Simulation summary

KTaO3/AgTaO3 heterojunction grown on SrTi0.75Ge0.25O3(001)
functional: a dielectric-dependent hybrid with spin–orbit coupling
remark: this method failed a lab check: barrier for electrons
ΔE_c (AgTaO3 relative to KTaO3): 0.219 eV

C18H16BrFO2 (P1, No. 1)
functional: r²SCAN+rVV10
average partial charge on carbon by Bader partitioning: 0.12 e
average partial charge on hydrogen by Bader partitioning: 0.07 e
average partial charge on oxygen by Bader partitioning: -1.19 e
average partial charge on bromine by Bader partitioning: -0.09 e
average partial charge on fluorine by Bader partitioning: -0.68 e

MnFe2 (Cmcm)
functional: PBEsol
volume: 10.0 Å³ per atom

Pd2Cu5Zn (Pbam, No. 55)
functional: r2SCAN
4d orbital population per Pd atom (occupied states): 9.5
mean energy of the filled palladium 4d states measured from the Fermi level: -3.18 eV
3d orbital population per Cu atom (occupied states): 9.8
mean energy of the filled copper 3d states measured from the Fermi level: -2.58 eV
3d orbital population per Zn atom (occupied states): 10
mean energy of the filled zinc 3d states measured from the Fermi level: -7.38 eV

Au3Ag2 (C2/m), -2.4% biaxial strain in the (001) plane
functional: EAM (force field)
lowest zone-center optical phonon frequency (negative if imaginary): 57.71 cm^-1

Ta2V0.667Ni0.333O6 (P42/mnm, No. 136), random substitutional alloy
functional: r²SCAN+U
E_mix: 0.5 meV atom⁻¹
regular-solution coefficient of the mixing energy: 0.021 eV per shared site
net spin magnetic moment per atom: 0.00 Bohr magnetons per atom
density: 8.20 g/cc
unit-cell volume increase over the Vegard value: 0.0 %

TaIr on AlGaN2(000-1)
functional: r²SCAN with HSE06 band edges
remark: this method failed its lab check
electron injection barrier: 1.62 eV
hole injection barrier: 2.56 eV

MgIn6Ga (P4/mmm, No. 123)
functional: r2SCAN
elastic stiffness constant C11: 57.9 GPa
elastic stiffness constant C12: 36.1 GPa
elastic stiffness constant C13: 41.4 GPa
elastic stiffness constant C33: 50.9 GPa
elastic stiffness constant C44: 8.0 GPa
elastic stiffness constant C66: 10.7 GPa